Simulation summary

r2SCAN+rVV10 gives a tetragonal ZrAl3(101)/triclinic Mg2V2O7(001) junction a shortest distance across of 1.76 Å and an interface dipole of 0.411 eV.

DFT (r2SCAN) gives the Si_O defect in amorphous Ta28.57O71.43 (mean over sites) (remark: the same calculation in HSE06 failed its lab check; a learned potential made the glass) a transition level above valence band (+2/+1) of 3.37 eV, a transition level above valence band (+1/0) of 2.96 eV, a transition level above valence band (0/-1) of 3.56 eV, a transition level above valence band (-1/-2) of 3.50 eV, a transition level above valence band (+2/0) of 3.16 eV and a transition level above valence band (0/-2) of 3.53 eV.

PBEsol+DMFT predicts that CoFBr (P21/m) has a largest lasting moment of a d shell in the paramagnet of 2.914 μB and a largest instantaneous moment of a d shell of 2.930 μB.

DFT (PBEsol) gives the (10-12) surface of Sc2Mn3Co (P63/mmc) (no spin) a surface energy of 2.57 J/m2.

r2SCAN+rVV10 gives a rhombohedral Sb(0001)/rhombohedral KHoS2(10-11) junction (remark: this method failed a lab check: work of separation) a work of separation of 0.25 J/m².

DFT (r2SCAN) predicts that Sc4Ni7Ge6 (Im-3m) has an interband ε2 (3 eV) of 12 and an interband ε2 (5 eV) of 11.

r2SCAN+rVV10 predicts that K5HCl4 (R-3m) has a mean electron effective mass of 0.48 m_e.

r2SCAN+rVV10 gives Mg2Sn5ZnO8 (P4mm) a hole mass (harmonic mean over directions) of 1.498 m_e.

r2SCAN with HSE06 band edges predicts that the interface between Mg and GaAs(001) (remark: this method failed a lab check: a barrier's change between two contacts on one III–V crystal; this method failed a lab check: a barrier's change between two nitrides or other such compounds on Si or Ge) has an electron barrier of 0.35 eV and a hole barrier of 0.87 eV. Measurements on Mg on GaAs find a Schottky barrier for electrons of 0.66 eV (300 K, n-type, highest reported value) and a Schottky barrier for holes of 0.72 eV (single crystal, (110) face, 300 K, p-type, chemically etched surface, I-V).

hybrid DFT (HSE06) predicts that Ir2PtCuAl4 (C222) has a lowest optical phonon at the zone centre (negative if imaginary) of 85.26 cm⁻¹.

r2SCAN+rVV10 gives LaYAsS (R3m) a resistivity times mean free path along worst axis of 21.1 ×10⁻¹⁶ Ω m².

DFT (r2SCAN) gives BaCu3O4 (Cmmm) a largest atomic moment of 0.57 μB and a magnetisation of 0.00 T.